DFT results

* tetragonal CsN3, holes: r2SCAN+SOC (remark: The holes are so heavy that they may hop rather than move in bands, which the calculation assumes) maximum power factor per unit relaxation time (PF/τ) at room temperature 22 ×10¹⁰ W/(m K² s), maximum power factor per unit relaxation time (PF/τ) at 600 K 25 ×10¹⁰ W/(m K² s), maximum power factor per unit relaxation time (PF/τ) at 900 K 23 ×10¹⁰ W/(m K² s)
* Be2GeSiN4 (No. 82), holes: HSE06+SOC maximum power factor per unit relaxation time (PF/τ) at room temperature 27 ×10¹⁰ W/(m K² s), maximum power factor per unit relaxation time (PF/τ) at 600 K 74 ×10¹⁰ W/(m K² s), maximum power factor per unit relaxation time (PF/τ) at 900 K 120 ×10¹⁰ W/(m K² s)
* CsBO2 (No. 167), electrons: HSE06+SOC maximum power factor per unit relaxation time (PF/τ) at room temperature 3.0 ×10¹⁰ W/(m K² s), maximum power factor per unit relaxation time (PF/τ) at 600 K 8.3 ×10¹⁰ W/(m K² s), maximum power factor per unit relaxation time (PF/τ) at 900 K 15 ×10¹⁰ W/(m K² s)
* Sr2PtHfO6 (No. 12), electrons: HSE06+SOC maximum power factor per unit relaxation time (PF/τ) at room temperature 24 ×10¹⁰ W/(m K² s), maximum power factor per unit relaxation time (PF/τ) at 600 K 55 ×10¹⁰ W/(m K² s), maximum power factor per unit relaxation time (PF/τ) at 900 K 87 ×10¹⁰ W/(m K² s)
* LaYO2(O2) (No. 8), holes: r2SCAN+SOC maximum power factor per unit relaxation time (PF/τ) at room temperature 27 ×10¹⁰ W/(m K² s), maximum power factor per unit relaxation time (PF/τ) at 600 K 39 ×10¹⁰ W/(m K² s), maximum power factor per unit relaxation time (PF/τ) at 900 K 42 ×10¹⁰ W/(m K² s)
* NaLi2AsO4 (No. 31), electrons: HSE06+SOC maximum power factor per unit relaxation time (PF/τ) at room temperature 3.0 ×10¹⁰ W/(m K² s), maximum power factor per unit relaxation time (PF/τ) at 600 K 8.2 ×10¹⁰ W/(m K² s), maximum power factor per unit relaxation time (PF/τ) at 900 K 15 ×10¹⁰ W/(m K² s)
* cubic ThP2O7, holes: r2SCAN+SOC (remark: The holes are so heavy that they may hop rather than move in bands, which the calculation assumes) maximum power factor per unit relaxation time (PF/τ) at room temperature 6.2 ×10¹⁰ W/(m K² s), maximum power factor per unit relaxation time (PF/τ) at 600 K 5.9 ×10¹⁰ W/(m K² s), maximum power factor per unit relaxation time (PF/τ) at 900 K 6.0 ×10¹⁰ W/(m K² s)
* lanarkite-type Pb2O(SeO4), electrons: r2SCAN+SOC maximum power factor per unit relaxation time (PF/τ) at room temperature 6.0 ×10¹⁰ W/(m K² s), maximum power factor per unit relaxation time (PF/τ) at 600 K 15 ×10¹⁰ W/(m K² s), maximum power factor per unit relaxation time (PF/τ) at 900 K 26 ×10¹⁰ W/(m K² s)
* LaSbO4 (No. 14), holes: r2SCAN+SOC maximum power factor per unit relaxation time (PF/τ) at room temperature 12 ×10¹⁰ W/(m K² s), maximum power factor per unit relaxation time (PF/τ) at 600 K 22 ×10¹⁰ W/(m K² s), maximum power factor per unit relaxation time (PF/τ) at 900 K 23 ×10¹⁰ W/(m K² s)
* Ni2In-type SrF2, electrons: r2SCAN+SOC maximum power factor per unit relaxation time (PF/τ) at room temperature 3.2 ×10¹⁰ W/(m K² s), maximum power factor per unit relaxation time (PF/τ) at 600 K 9.0 ×10¹⁰ W/(m K² s), maximum power factor per unit relaxation time (PF/τ) at 900 K 19 ×10¹⁰ W/(m K² s)
* Cs2HfF6 (No. 164), holes: r2SCAN+SOC (remark: The holes are so heavy that they may hop rather than move in bands, which the calculation assumes) maximum power factor per unit relaxation time (PF/τ) at room temperature 8.1 ×10¹⁰ W/(m K² s), maximum power factor per unit relaxation time (PF/τ) at 600 K 8.2 ×10¹⁰ W/(m K² s), maximum power factor per unit relaxation time (PF/τ) at 900 K 8.0 ×10¹⁰ W/(m K² s)
* Li4Ba3Sb4 (No. 71), holes: HSE06+SOC maximum power factor per unit relaxation time (PF/τ) at room temperature 7.1 ×10¹⁰ W/(m K² s), maximum power factor per unit relaxation time (PF/τ) at 600 K 17 ×10¹⁰ W/(m K² s), maximum power factor per unit relaxation time (PF/τ) at 900 K 22 ×10¹⁰ W/(m K² s)
* CaPdBN (No. 129), electrons: r2SCAN+SOC (remark: The undoped crystal's own electrons and holes change the coefficient by 10 μV/K or more up to 10²⁰ per cm³ at 300 K, up to 10²¹ at 600 K and up to 10²¹ at 900 K, and the second set's often at heavier doping and lower temperature too. Those values hang on the overlap, and on giving electrons and holes the same relaxation time. r2SCAN can close a real gap. HSE06 gives these bands no gap) maximum power factor per unit relaxation time (PF/τ) at room temperature 19 ×10¹⁰ W/(m K² s), maximum power factor per unit relaxation time (PF/τ) at 600 K 45 ×10¹⁰ W/(m K² s), maximum power factor per unit relaxation time (PF/τ) at 900 K 50 ×10¹⁰ W/(m K² s)
* AgZnGaSe3 (Cm), electrons: r2SCAN+SOC (remark: The undoped crystal's own electrons and holes change the coefficient by 10 μV/K or more up to 10¹⁸ per cm³ at 900 K, and the second set's often at heavier doping and lower temperature too. Those values hang on the gap, and on giving electrons and holes the same relaxation time. r2SCAN usually makes a gap too narrow. HSE06 gives these bands a gap of 1.14 eV) maximum power factor per unit relaxation time (PF/τ) at room temperature 1.3 ×10¹⁰ W/(m K² s), maximum power factor per unit relaxation time (PF/τ) at 600 K 3.5 ×10¹⁰ W/(m K² s), maximum power factor per unit relaxation time (PF/τ) at 900 K 7.0 ×10¹⁰ W/(m K² s)
* Cd4Te3Se (No. 160), electrons: HSE06+SOC maximum power factor per unit relaxation time (PF/τ) at room temperature 1.3 ×10¹⁰ W/(m K² s), maximum power factor per unit relaxation time (PF/τ) at 600 K 3.4 ×10¹⁰ W/(m K² s), maximum power factor per unit relaxation time (PF/τ) at 900 K 6.2 ×10¹⁰ W/(m K² s)
* willemite (Zn2SiO4), holes: r2SCAN+SOC (remark: The holes are so heavy that they may hop rather than move in bands, which the calculation assumes) maximum power factor per unit relaxation time (PF/τ) at room temperature 5.5 ×10¹⁰ W/(m K² s), maximum power factor per unit relaxation time (PF/τ) at 600 K 8.2 ×10¹⁰ W/(m K² s), maximum power factor per unit relaxation time (PF/τ) at 900 K 8.4 ×10¹⁰ W/(m K² s)